At the HSE06 level, La2Cr2O3Se2 [I4/mmm] (remark: not the ground state) shows a net magnetic moment of 8.00 μB/formula unit.

At the r2SCAN level, Co3Ni7 [C2/m] shows a total spin moment of 10.83 μB per formula unit.

At the r2SCAN level, Nb2Fe3Ge [R-3m, No. 166] shows a magnetic moment of 0.00 μB/formula unit.

According to PBE, TiBe2H2 [P6/mmm, No. 191] has a magnetic moment of 0.00 μB/formula unit.